When La2PtSe [No. 166] is calculated with r²SCAN (remark: without LO-TO splitting), the highest phonon wavenumber at q = 0 (without LO–TO splitting) is 145 cm⁻¹.
When C14H12Cl2Cu2N6 [No. 15] is calculated with r2SCAN+rVV10, the electric field gradient Vzz at Cu is 6.63 ×10²¹ V/m², the electric field gradient asymmetry η at the copper nucleus is 0.30, the magnitude of the Cu quadrupole coupling constant is 35.3 MHz, the highest-frequency Cu NQR line is 17.9 MHz, the electric field gradient Vzz at Cl is -6.55 ×10²¹ V/m² and the electric field gradient asymmetry η at the chlorine nucleus is 0.10.
When AgC2Sb [No. 1] is calculated with r2SCAN+rVV10, the E_form is 0.04 eV atom⁻¹.
We ran r²SCAN on Ag2GeS4Si [No. 31] and found that its electron effective mass is 0.70 m0.